crystal & space group & functional & result \\
\hline
Co$_2$F$_{11}$Li$_6$O & P1, No. 1 & r2SCAN+U & volume of the conventional unit cell 200.2 Å³; number of formula units Z 1 \\
Li6CuSi2 & P3m1 & r²SCAN & volume of the conventional unit cell 122.1 Å³; number of formula units Z 1; volume per atom 13.57 Å³ \\
AgSe$_2$ & Pnnm, No. 58 & PBEsol & volume of the conventional unit cell 135.1 Å³; number of atoms in the cell 6 \\
Ca$_2$MgO$_6$Te & P2$_1$/c, No. 14 & r2SCAN+rVV10 & volume of the conventional unit cell 231.2 Å³; number of formula units Z 2 \\